Computed values

Li7In (space group Fm-3m) was studied in r2SCAN, where its spread of SC gap Δ(k) over the FS, r2SCAN equals 40 %, its clean-limit coherence length (r2SCAN) equals 416 nm, its r2SCAN London penetration depth λL in the clean limit equals 52 nm, its r2SCAN product λ⟨ω²⟩ of EPC constant and mean square phonon frequency equals 263 meV², its logarithmic average phonon frequency ω_log in r2SCAN equals 13.3 meV and its thermodynamic critical field Hc at 0 K equals 12 mT.
Within r2SCAN, LiPdTe (space group F-43m, No. 216) is found to have a spread of SC gap Δ(k) over the FS, r2SCAN of 31 %, a clean-limit coherence length (r2SCAN) of 427 nm, a r2SCAN London penetration depth λL in the clean limit of 44 nm, a r2SCAN product λ⟨ω²⟩ of EPC constant and mean square phonon frequency of 137 meV² and an ωln of 10.6 meV.
LiTl2 (space group I4/mmm, No. 139) was studied in r2SCAN, where its spread of SC gap Δ(k) over the FS, r2SCAN equals 17 %, its clean-limit coherence length (r2SCAN) equals 237 nm, its r2SCAN London penetration depth λL in the clean limit equals 40 nm, its r2SCAN product λ⟨ω²⟩ of EPC constant and mean square phonon frequency equals 77 meV² and its logarithmic average phonon frequency ω_log in r2SCAN equals 4.9 meV.